Computed values

DFT (r2SCAN) run on SrMgIr2Si (P4/nmm) finished: λ_ep = 0.14, Σλ_ν/λ for the three lowest phonon branches (ν = 1–3) = 22 %, critical temperature for superconductivity = 0.00 K, anisotropic superconducting transition temperature = 0.00 K, electronic specific heat coefficient γ including electron-phonon enhancement = 2.9 mJ/(K² mol of formula units), N_↑(E_F) + N_↓(E_F) = 0.22 per eV per atom
DFT (r2SCAN) run on SrLaPd4In2 (P-6m2, no. 187) finished: λ_ep = 0.34, Σλ_ν/λ for the three lowest phonon branches (ν = 1–3) = 33 %, critical temperature for superconductivity = 0.00 K, anisotropic superconducting transition temperature = 0.00 K, electronic specific heat coefficient γ including electron-phonon enhancement = 11 mJ/(K² mol of formula units), N_↑(E_F) + N_↓(E_F) = 0.45 per eV per atom
DFT (r2SCAN) run on PtCu3 (Pm-3m, no. 221) finished: λ_ep = 0.13, Σλ_ν/λ for the three lowest phonon branches (ν = 1–3) = 37 %, critical temperature for superconductivity = 0.00 K, anisotropic superconducting transition temperature = 0.00 K, electronic specific heat coefficient γ including electron-phonon enhancement = 4.4 mJ/(K² mol of formula units), N_↑(E_F) + N_↓(E_F) = 0.41 per eV per atom
DFT (r2SCAN) run on L12 ScAl3 finished: λ_ep = 0.20, Σλ_ν/λ for the three lowest phonon branches (ν = 1–3) = 24 %, critical temperature for superconductivity = 0.00 K, anisotropic superconducting transition temperature = 0.00 K, electronic specific heat coefficient γ including electron-phonon enhancement = 3.3 mJ/(K² mol of formula units), N_↑(E_F) + N_↓(E_F) = 0.29 per eV per atom